Computed values

LDA run on Zn4P6N12O (space group I-43m, no. 217) finished: heat of formation = -1.03 eV atom⁻¹
r²SCAN run on Y2PaMoO8 (space group Cmmm) finished: heat of formation = -3.33 eV atom⁻¹